DFT results

According to r2SCAN+rVV10 with HSE06 band edges, Fm-3m NdN(100) on P63/mmc Li3As(0001) (remark: 4f levels left out) has a barrier height for holes going from NdN to Li3As of -0.37 eV and a barrier height for electrons going from Li3As to NdN of -0.95 eV.